Computed values

[r²SCAN+U] Na3Cu(CO3)(PO4) (P21/m): magnetic moment = 0.00 μB per formula unit